rhombohedral zinc dichloride (ZnCl2) [R-3m]
functional: DFT (LDA)
cell volume V (hexagonal axes): 178.3 Å³
number of atoms in the cell: 9

wurtzite magnesium telluride
functional: PET-OMAD-S+D3(BJ) (machine-learned potential)
volume of the conventional unit cell (4 atoms): 128.2 Å³
volume per atom: 32.05 Å³